Calculated properties

WBaO3F2 (P21) by HSE06 hybrid DFT → cell volume (Z = 2) 235.5 Å³, volume per atom 16.82 Å³